Calculated properties

Si9C in #44
functional: GFN1-xTB (tight binding)
unit-cell volume (Z = 2): 388.0 Å³
volume per atom: 19.40 Å³

Ag4O3 in #141
functional: DFT-PBEsol
unit cell volume: 442.7 Å³
number of atoms in the cell: 28